First-principles data

Task: estimate the r2SCAN+U result for Na2CoU2(C2O4)6·4H2O [P-1].
Answer: stiffness coefficient c24 3.4 GPa, stiffness coefficient c25 -1.1 GPa, stiffness coefficient c26 -6.9 GPa, stiffness coefficient c34 -1.2 GPa, stiffness coefficient c35 -3.3 GPa and stiffness coefficient c36 -8.0 GPa

Task: estimate the r2SCAN result for Ti5As3N [P63/mcm].
Answer: CIELAB lightness 75, a* (CIELAB colour) 2, colour coordinate b* 0.00 and colour coordinate C* (CIELAB) 2

Q: What does r2SCAN give for BaMgSiS4 [P21/m]?
A: The average Bader charge of Ba is 1.55 e, the average Bader charge of Mg is 1.70 e, the average Bader charge of Si is 2.70 e and the average Bader charge of S is -1.49 e.

Q: What does r2SCAN give for Sr2CuAsN [P21/m]?
A: The occupation n_2p per N atom is 4.7 and the DOS-weighted average of E − EF over occupied N 2p states is -1.61 eV.